BaLu₂O₄ [Fd3̄m] by r2SCAN+rVV10 => unit cell volume (56 atoms) 928.5 Å³